CdAl3SiN5 (P21) | HSE06 | calculated bandgap energy 3.99 eV
Ti2Cr2CN3 (R-3m, rhombohedral), neutral carbon on the nitrogen site (next to 6 Ti), 32-atom host supercell, chemical potentials taken from the elemental phases | r2SCAN | formation enthalpy 1.63 eV
La5Zn2Ga5 (C2/m, monoclinic) | r2SCAN | Fermi-level DOS projected onto La 5d orbitals (per eV per La atom) 0.75 | Fermi-level DOS projected onto La 4f orbitals (per eV per La atom) 0.081 | Fermi-level DOS projected onto Zn 3d orbitals (per eV per Zn atom) 0.013 | Fermi-level DOS projected onto Ga 4s orbitals (per eV per Ga atom) 0.014 | Fermi-level DOS projected onto Ga 4p orbitals (per eV per Ga atom) 0.42
Ti4SbN2S (P-6m2), on the lattice of Ti4AsN2S | HSE12s | DOS near EF (about ±0.2 eV) 0.253 states/eV per atom
C23H34O3 (P1) | r²SCAN+rVV10 | V/N 7.8 A^3/atom
CdSnZnO3 (P21/m, monoclinic), (010) facet, t_film = 8.8 Å | LDA (remark: doubtful) | calculated Eg (direct) 0.957 eV
Sr2CuAu3Zn4 (P-4m2) | r2SCAN | CIELAB lightness L* 87 | color coordinate a* 0.00 | yellowness (b*) 1 | colour coordinate C* (CIELAB) 1
Hg2Cu3S5 (R3m, rhombohedral) | PET-OMat-S (machine-learned potential) | lowest zone-centre optic mode frequency (negative when imaginary) 23.23 cm^-1
non-crystalline Sc40O60 (at.%), bromine incorporated on the oxygen site, mean value for the sites sampled | HSE06 (remark: this method missed its lab check; a learned potential made the glass) | vertical transition level (0 → +1) relative to the valence band maximum 3.67 eV | EC − Et, vertical transition 0 → +1 1.85 eV
Zr4Zn (I4/m, tetragonal) | r2SCAN | Fermi-level DOS projected onto Zr 4d orbitals (per eV per Zr atom) 0.98 | Fermi-level DOS projected onto Zn 3d orbitals (per eV per Zn atom) 0.014
Au2AgAl (Imm2) | r2SCAN | zz component of the Ag electric-field-gradient tensor in its principal axis system -3.89 ×10²¹ V/m² | asymmetry parameter of the electric field gradient at Ag 0.26 | zz component of the Al electric-field-gradient tensor in its principal axis system -0.51 ×10²¹ V/m² | asymmetry parameter of the electric field gradient at Al 0.21 | size of the Al NMR quadrupolar coupling CQ 1.80 MHz | highest Al NQR frequency 0.535 MHz
HgZn2Te3 (Imm2, orthorhombic) | HSE06 | calculated bandgap energy 1.27 eV
HfTaC (Pnma, orthorhombic) | r2SCAN | compression modulus 213 GPa
SrIrAgGe (P4/nmm) | r2SCAN | DOS(EF) 0.43 per eV per atom
C11H12F2O4 (C2, monoclinic) | r²SCAN+rVV10 | V/N 8.7 A^3/atom
Cs3ThF7 (Cm, monoclinic) | r2SCAN | number of electrons in occupied 5p states per Cs atom 5.9 | VBM-referenced center of mass of the occupied Cs 5p partial DOS -4.42 eV | number of electrons in occupied 6d states per Th atom 1.1 | VBM-referenced center of mass of the occupied Th 6d partial DOS -1.58 eV | number of electrons in occupied 5f states per Th atom 0.6 | VBM-referenced center of mass of the occupied Th 5f partial DOS -0.74 eV
Lu3O2F5 (Pnma) | r2SCAN | zz component of the O electric-field-gradient tensor in its principal axis system -0.76 ×10²¹ V/m² | asymmetry parameter of the electric field gradient at O 0.28 | size of the O NMR quadrupolar coupling CQ 0.471 MHz | highest O NQR frequency 0.139 MHz
Sc6RhSe2 (P-62m) | r2SCAN | Weiss constant θ 12 K
NbNiCo2 (P4/mmm, tetragonal) | PBEsol+SOC | DOS near EF (about ±0.2 eV) 0.673 states/eV per atom | largest local spin magnetic moment μ_spin 0.389 μ_B | maximum absolute site-resolved orbital moment m_orb 0.017 μ_B
NaCeSe2 (R-3m, rhombohedral) | PBEsol | lowest zone-centre optic mode frequency (negative when imaginary) 113.5 cm^-1
CaAl2C2 (P-3m1) | r2SCAN | root-mean-square displacement of Ca along one axis at 0 K 0.046 Å | root-mean-square displacement of Al along one axis at 0 K 0.044 Å | root-mean-square displacement of C along one axis at 0 K 0.054 Å
NaAc2InS5 (Cmc21) | r2SCAN | zz component of the Na electric-field-gradient tensor in its principal axis system 0.15 ×10²¹ V/m² | asymmetry parameter of the electric field gradient at Na 0.69 | size of the Na NMR quadrupolar coupling CQ 0.377 MHz | highest Na NQR frequency 0.203 MHz | zz component of the In electric-field-gradient tensor in its principal axis system 6.47 ×10²¹ V/m² | asymmetry parameter of the electric field gradient at In 0.12
ordered ZnSe0.8S0.2 (I-4, tetragonal) | r²SCAN+rVV10 | compression modulus 70 GPa
rutile MgF2 (P42/mnm), interstitial Cu | HSE06 | charge-state transition level (+2/+1) referenced to the VBM 3.48 eV | charge-state transition level (+2/+1) under the CBM 5.99 eV | charge-state transition level (+1/0) referenced to the VBM 7.84 eV | charge-state transition level (+1/0) under the CBM 1.64 eV | charge-state transition level (0/-1) referenced to the VBM 7.89 eV | charge-state transition level (0/-1) under the CBM 1.59 eV
CaGa2Al2 (I4/mmm, tetragonal) | r2SCAN | Δa/a (%) per 1% ΔV/V 0.36 | % change in c per 1% change in cell volume 0.27
ZrGeSb (P4/nmm, tetragonal) | r2SCAN | dimensionless electron–phonon coupling (EPC) strength λ 0.37 | relative contribution of the three lowest phonon branches to λ 24 % | superconducting Tc 0.15 K | superconducting Tc from anisotropic theory 0.16 K | McMillan Tc 0.17 K | superconducting transition temperature from the Allen–Dynes formula 0.17 K
BeCdSn2As4 (I-42m, tetragonal) | r²SCAN+rVV10 | V/N 24.7 A^3/atom
ordered Hf0.5Zr0.5Cu (P4/mmm, tetragonal) | r2SCAN | DOS at EF with SOC 0.62 per eV per atom | atomization energy per atom with SOC 4.97 eV/atom
jeppeite (K2Ti6O13), (100) facet | r2SCAN | valence band maximum below the vacuum level 6.03 eV
Y5Ag (P4/mmm, tetragonal) | r2SCAN | real part of the dielectric function at 633 nm -0.79 | imaginary part of the dielectric function at 633 nm 14
InGeSe (R-3m, rhombohedral), hydrogen interstitial, at the chemical potential limit most favorable to the defect | r²SCAN+rVV10 with HSE06 band edges | formation energy in the +1 charge state with the Fermi level at the valence band maximum 1.35 eV | formation energy in the -1 charge state with the Fermi level at the valence band maximum 2.22 eV
Bi5S8 (F-43m) | r²SCAN+rVV10 | spin contribution to the total magnetic moment with SOC 0.94 μB per formula unit